According to MACE-MPA-0 (machine-learned potential), tetragonal HfNi2Si2 (I4/mmm) (remark: without LO-TO splitting) has a highest phonon wavenumber at q = 0 (without LO–TO splitting) of 482 cm⁻¹.
According to HSE06, rhombohedral BaBi2Al2O7 (R32) (+1.5% biaxial strain in the (0001) plane) (remark: without LO-TO splitting) has a highest phonon wavenumber at q = 0 (without LO–TO splitting) of 945 cm⁻¹.
At the PBEsol+D3(BJ) level, PbCl4 (I-42m) (at 4.5 GPa) (remark: without LO-TO splitting) shows a highest phonon wavenumber at q = 0 (without LO–TO splitting) of 345 cm⁻¹.
At the r2SCAN+U level, SrFeF5 (C2/c) (remark: without LO-TO splitting) shows a highest phonon wavenumber at q = 0 (without LO–TO splitting) of 572 cm⁻¹.
At the SOGGA11 level, orthorhombic Hg3BeS4 (Amm2) (remark: without LO-TO splitting) shows a highest phonon wavenumber at q = 0 (without LO–TO splitting) of 472 cm⁻¹.
According to r2SCAN, NaYO2 (P63/mmc) (+1% uniaxial strain along [11-20]) (remark: without LO-TO splitting) has a highest phonon wavenumber at q = 0 (without LO–TO splitting) of 530 cm⁻¹.
At the r2SCAN+rVV10 level, orthorhombic CdSnSbP (I212121) (remark: without LO-TO splitting) shows a highest phonon wavenumber at q = 0 (without LO–TO splitting) of 309 cm⁻¹.
At the r2SCAN level, orthorhombic Hf3PN6 (Cmc21) (remark: has imaginary modes; without LO-TO splitting) shows a highest phonon wavenumber at q = 0 (without LO–TO splitting) of 963 cm⁻¹.